Simulation summary

[LDA] BaPt4O8 (space group R-3m): unit cell volume (hexagonal axes) = 597.8 Å³, number of formula units Z = 3
[r2SCAN] tin(II) sulfide (space group P1): unit cell volume (8 atoms) = 211.8 Å³
[r2SCAN] Ba3Ga2Sn4 (space group C2/m): unit cell volume (18 atoms) = 598.1 Å³
[r2SCAN] ScGa3O6 (space group R3): unit cell volume (hexagonal axes) = 305.4 Å³, number of atoms in the cell = 30
[LDA] TaNbN2 (space group P-6m2): unit cell volume = 42.01 Å³, number of formula units Z = 1
[r2SCAN] RuCuAl2 (space group P4/mmm): unit cell volume = 52.48 Å³, number of formula units Z = 1
[r2SCAN] Au2ScRuO6 (space group C2): unit cell volume (40 atoms) = 496.8 Å³
[HSE06] Hg7Si12O24 (space group P6/mmm): unit cell volume (43 atoms) = 906.4 Å³, volume per atom = 21.08 Å³
[PBE] dicalcium nitride (space group R-3m): unit cell volume (hexagonal axes) = 217.2 Å³, number of atoms in the cell = 9, volume per atom = 24.13 Å³
[r2SCAN] Nb2Ni (space group I4/mcm): unit cell volume = 186.9 Å³, number of formula units Z = 4
[r2SCAN] barium manganite (space group Pm-3m): unit cell volume = 59.25 Å³, number of formula units Z = 1
[HSE06] KLi4NBr2 (space group R-3m): unit cell volume (hexagonal axes, Z = 3) = 437.6 Å³, volume per atom = 18.23 Å³